{"compound": "monoclinic Zn3V2TeO10", "space_group": "P21/c", "method": "r2SCAN shifted to the HSE06 gap", "index of refraction for c-polarized light (589 nm)": 1.99, "refractive index n along [010] at λ = 589 nm": 2.12, "index of refraction for 589 nm light polarized perpendicular to the bc-plane": 2.13}
{"compound": "monoclinic Be2Br3Cl", "space_group": "Cm", "method": "r2SCAN+rVV10 shifted to the HSE06 gap", "RI at 589 nm (vibration direction 22° from a)": 1.75, "index of refraction at 589 nm for light polarized 50° from the c-axis": 1.78, "refractive index n along [010] at λ = 589 nm": 1.82}
{"compound": "monoclinic TcBr2", "space_group": "C2/m", "method": "r2SCAN+rVV10 shifted to the HSE06 gap", "principal refractive index at 589 nm (axis close to the bc-plane normal)": 2.31, "index of refraction at 589 nm for light polarized 9° from the c-axis": 2.58, "refractive index n along [010] at λ = 589 nm": 2.64}
{"compound": "SrBi2ZrO6", "space_group": "R3", "method": "r2SCAN shifted to the HSE06 gap", "ordinary refractive index at 589 nm": 2.32, "index of refraction for c-polarized light (589 nm)": 2.26}
{"compound": "Li3LaBi2", "space_group": "P-3m1", "method": "r2SCAN shifted to the HSE06 gap", "ordinary refractive index at 589 nm": 4.14, "index of refraction for c-polarized light (589 nm)": 3.70}
{"compound": "monoclinic Rb2UO2Se2", "space_group": "C2/m", "method": "r2SCAN+rVV10 shifted to the HSE06 gap", "RI at 589 nm (vibration direction 20° from a)": 2.00, "index of refraction at 589 nm for light polarized 10° from the c-axis": 2.42, "refractive index n along [010] at λ = 589 nm": 2.84}
{"compound": "monoclinic C12H11CdN9O3", "space_group": "C2", "method": "r2SCAN+rVV10 shifted to the HSE06 gap", "index of refraction at 589 nm for light polarized 47° from the c-axis": 1.59, "refractive index n along [010] at λ = 589 nm": 1.70, "RI at 589 nm (vibration direction 32° from a)": 1.98}
{"compound": "monoclinic PdPoBr2", "space_group": "P21/m", "method": "r2SCAN+rVV10 shifted to the HSE06 gap", "index of refraction at 589 nm for light polarized 28° from the c-axis": 4.22, "refractive index n along [010] at λ = 589 nm": 4.83, "RI at 589 nm (vibration direction 49° from a)": 5.81}
{"compound": "BaSrCaWO6", "space_group": "P-1", "method": "r2SCAN shifted to the HSE06 gap", "refractive index at 589 nm in a direction 38° from the b axis": 2.07, "index of refraction at 589 nm for light polarized 20° from the c-axis": 2.08, "RI at 589 nm (vibration direction 35° from a)": 2.09}
{"compound": "orthorhombic BaCdS2", "space_group": "Pnma", "method": "r2SCAN+rVV10 shifted to the HSE06 gap", "na(589 nm)": 2.49, "refractive index n along [010] at λ = 589 nm": 2.46, "index of refraction for c-polarized light (589 nm)": 2.48}
{"compound": "monoclinic Ba6O5Se", "space_group": "C2/m", "method": "r2SCAN shifted to the HSE06 gap", "index of refraction at 589 nm for light polarized 16° from the c-axis": 2.07, "refractive index n along [010] at λ = 589 nm": 2.08, "RI at 589 nm (vibration direction 36° from a)": 2.08}
{"compound": "monoclinic Cs2Mg2Te2Se", "space_group": "C2/m", "method": "r2SCAN+rVV10 shifted to the HSE06 gap", "RI at 589 nm (vibration direction 20° from a)": 2.19, "index of refraction at 589 nm for light polarized 11° from the c-axis": 2.23, "refractive index n along [010] at λ = 589 nm": 2.25}